Computed values

| formula | space group | theory | result |
|---|---|---|---|
| tetragonal Sc3AgAl2 | P4/mmm | r²SCAN | single-crystal elastic constant C11 115 GPa; single-crystal elastic constant C12 52.1 GPa; single-crystal elastic constant C13 79.0 GPa; single-crystal elastic constant C33 95.0 GPa; single-crystal elastic constant C44 76.4 GPa; single-crystal elastic constant C66 67.8 GPa |
| tetragonal Ta4Ru5Al | P4/mmm | r²SCAN | unscreened plasma frequency 4.08 eV; root-mean-square Fermi velocity 4.01 ×10⁵ m/s; product of resistivity and mean free path 14.0 ×10⁻¹⁶ Ω m²; plasma frequency along the direction where it is lowest 1.84 eV; largest principal plasma frequency 4.83 eV; ρλ along the most favorable axis 10.4 ×10⁻¹⁶ Ω m² |